First-principles data

When LaPr3PdCu3 (Pmm2) is calculated with r2SCAN meta-GGA, the cell volume is 196.9 Å³, the number of formula units Z is 1 and the volume per atom is 24.61 Å³. When Li2AgNiO3 (Pm) is calculated with PBE+U, the volume of the conventional unit cell (Z = 4) is 306.9 Å³. When spinel In$_2$MgSe$_4$ is calculated with r²SCAN+rVV10, the cell volume V is 1438 Å³, the number of formula units Z is 8 and the volume per atom is 25.68 Å³. When K$_2$MgTe$_2$ (Ibam) is calculated with r²SCAN+rVV10, the unit cell volume (20 atoms) is 738.6 Å³. We ran r2SCAN meta-GGA on Mn$_2$Ni$_9$W (P4/mmm) and found that its unit-cell volume (12 atoms) is 136.6 Å³. When GeS$_2$Sc$_6$Te$_3$ (C2) is calculated with HISS, the unit-cell volume is 524.9 Å³ and the number of formula units Z is 2. When O$_7$Ru$_2$Y$_2$ pyrochlore is calculated with DFT-LDA, the unit cell volume is 994.6 Å³ and the number of atoms in the cell is 88. We ran PBE+D3(BJ) on Nb$_2$S$_2$SeTe (P3m1) and found that its cell volume V (6 atoms) is 124.5 Å³ and its volume per atom is 20.74 Å³. We ran DFT (PBEsol) on Al$_4$AuCa$_2$Pt$_5$ (Cmmm) and found that its unit cell volume (Z = 2) is 424.1 Å³. We ran r2SCAN meta-GGA on Fe$_2$Ni$_5$Pd$_2$ (C2/m) and found that its unit cell volume is 214.6 Å³, its number of formula units Z is 2 and its volume per atom is 11.92 Å³. We ran DFT (PBEsol) on Na2LiTaO4 (Cm) and found that its unit cell volume is 183.1 Å³ and its number of formula units Z is 2. We ran PBE+D3(BJ) on Se$_3$TeTi$_2$ (P3m1) and found that its cell volume is 133.7 Å³, its number of atoms in the cell is 6 and its volume per atom is 22.29 Å³. We ran N12 on AsGa$_4$N$_3$ (P3m1) and found that its unit cell volume (8 atoms) is 108.6 Å³. We ran HSE06 hybrid DFT on C$_3$HfTiW (Imm2) and found that its unit cell volume is 129.2 Å³ and its number of atoms in the cell is 12. When HNi (Fm$\bar{3}$m) is calculated with DFT (PBE), the unit-cell volume (8 atoms) is 51.56 Å³. We ran r²SCAN+D3(BJ) on Ba4SbI2Cl3 (Cm) and found that its cell volume (Z = 2) is 862.1 Å³ and its volume per atom is 43.10 Å³.